DFT results

formula & symmetry & functional & result \\
\hline
La2Ni4GaGe3 & P-4m2 & r²SCAN & mean net atomic charge of La from Bader analysis 1.54 e; mean net atomic charge of Ni from Bader analysis -0.45 e; mean net atomic charge of Ga from Bader analysis 0.01 e; mean net atomic charge of Ge from Bader analysis -0.43 e \\
BaBiAlS₄ & P2₁/m & r²SCAN+rVV10 & mean net atomic charge of Ba from Bader analysis 1.53 e; mean net atomic charge of Bi from Bader analysis 1.42 e; mean net atomic charge of Al from Bader analysis 2.35 e; mean net atomic charge of S from Bader analysis -1.33 e \\
ordered Ta₁.₅Nb₁.₅Ir & Pmm2 & r²SCAN & mean net atomic charge of Ta from Bader analysis 0.74 e; mean net atomic charge of Nb from Bader analysis 0.79 e; mean net atomic charge of Ir from Bader analysis -2.30 e \\
C₁₃H₁₈N₂O₅ & P2₁ & r²SCAN+rVV10 & mean net atomic charge of C from Bader analysis 0.45 e; mean net atomic charge of H from Bader analysis 0.15 e; mean net atomic charge of O from Bader analysis -1.19 e; mean net atomic charge of N from Bader analysis -1.31 e \\
TbCuB₅O₁₀ & Ibam & r²SCAN+U & mean net atomic charge of Tb from Bader analysis 2.32 e; mean net atomic charge of Cu from Bader analysis 1.29 e; mean net atomic charge of B from Bader analysis 2.44 e; mean net atomic charge of O from Bader analysis -1.58 e \\
CeMgTcN₃ & P2₁/m & r²SCAN & mean net atomic charge of Ce from Bader analysis 1.97 e; mean net atomic charge of Mg from Bader analysis 1.70 e; mean net atomic charge of Tc from Bader analysis 1.11 e; mean net atomic charge of N from Bader analysis -1.59 e \\
TaWMo₂ & P4/mmm & r²SCAN & mean net atomic charge of Ta from Bader analysis 0.61 e; mean net atomic charge of W from Bader analysis -0.10 e; mean net atomic charge of Mo from Bader analysis -0.26 e \\
Y₅SiBi₂ & Pnma & r²SCAN+rVV10 & mean net atomic charge of Y from Bader analysis 1.30 e; mean net atomic charge of Si from Bader analysis -2.56 e; mean net atomic charge of Bi from Bader analysis -1.97 e \\
Rb₄RuO₄ & C2/m & r²SCAN & mean net atomic charge of Rb from Bader analysis 0.82 e; mean net atomic charge of Ru from Bader analysis 1.42 e; mean net atomic charge of O from Bader analysis -1.17 e \\
Ni₂BiTe & Pbcm & r²SCAN & mean net atomic charge of Ni from Bader analysis -0.05 e; mean net atomic charge of Bi from Bader analysis 0.21 e; mean net atomic charge of Te from Bader analysis -0.12 e \\
C12H22Co5O14 & P-1 & r²SCAN+rVV10 & mean net atomic charge of Co from Bader analysis 1.40 e; mean net atomic charge of H from Bader analysis 0.17 e; mean net atomic charge of C from Bader analysis 0.57 e; mean net atomic charge of O from Bader analysis -1.26 e \\
Ni₂SbTe & P6̄m2 & r²SCAN & mean net atomic charge of Ni from Bader analysis -0.05 e; mean net atomic charge of Sb from Bader analysis 0.25 e; mean net atomic charge of Te from Bader analysis -0.14 e \\
Rh₂Zr₂O₇ & Fd3̄m & r²SCAN & mean net atomic charge of Rh from Bader analysis 1.36 e; mean net atomic charge of Zr from Bader analysis 2.69 e; mean net atomic charge of O from Bader analysis -1.16 e \\
ScWMn & Imma & r²SCAN & mean net atomic charge of Sc from Bader analysis 1.49 e; mean net atomic charge of W from Bader analysis -1.06 e; mean net atomic charge of Mn from Bader analysis -0.43 e \\
CaGa₂P₂ & R3̄m & r²SCAN & mean net atomic charge of Ca from Bader analysis 1.43 e; mean net atomic charge of Ga from Bader analysis 0.63 e; mean net atomic charge of P from Bader analysis -1.35 e \\
UPd₂Si₂ & I4/mmm & r²SCAN & mean net atomic charge of U from Bader analysis 1.61 e; mean net atomic charge of Pd from Bader analysis -0.71 e; mean net atomic charge of Si from Bader analysis -0.09 e \\